DFT results

Q: What does DFT-r2SCAN give for SmPdZn (space group P-62m)?
A: The temperature coefficient of resistivity at 300 K is 0.34 % per K, the ρ(77 K) is 11 μΩ·cm, the electrical resistivity ρ at 300 K of a 8 nm wire oriented along the most favourable of the three axes is 46 μΩ·cm, the electronic mean free path λ at T = 300 K weighted by contribution to the current is 3.3 nm, the Drude lifetime τD at T = 300 K is 6.3 fs and the κel at 300 K from the Wiedemann–Franz relation is 13 W/(m K).

Q: What does DFT-r2SCAN give for YNi4As2 (space group P42/mnm)?
A: The temperature coefficient of resistivity at 300 K is 0.36 % per K, the ρ(77 K) is 6.0 μΩ·cm, the electrical resistivity ρ at 300 K of a 8 nm wire oriented along the most favourable of the three axes is 35 μΩ·cm, the electronic mean free path λ at T = 300 K weighted by contribution to the current is 4.6 nm, the Drude lifetime τD at T = 300 K is 15 fs and the κel at 300 K from the Wiedemann–Franz relation is 18 W/(m K).

Q: What does PBEsol+SOC give for RhPtSb2 (space group P-3m1, No. 164)?
A: The temperature coefficient of resistivity at 300 K is 0.34 % per K, the ρ(77 K) is 4.6 μΩ·cm, the electrical resistivity ρ at 300 K of a 8 nm wire oriented along the most favourable of the three axes is 32 μΩ·cm, the electronic mean free path λ at T = 300 K weighted by contribution to the current is 5.4 nm, the Drude lifetime τD at T = 300 K is 6.4 fs and the κel at 300 K from the Wiedemann–Franz relation is 33 W/(m K).

Task: estimate the PBEsol+SOC result for Li2PtIn (space group F-43m, No. 216).
Answer: temperature coefficient of resistivity at 300 K 0.36 % per K, ρ(77 K) 1.8 μΩ·cm, electrical resistivity ρ at 300 K of a 8 nm wire oriented along the most favourable of the three axes 23 μΩ·cm, electronic mean free path λ at T = 300 K weighted by contribution to the current 11 nm, Drude lifetime τD at T = 300 K 11 fs and κel at 300 K from the Wiedemann–Franz relation 77 W/(m K)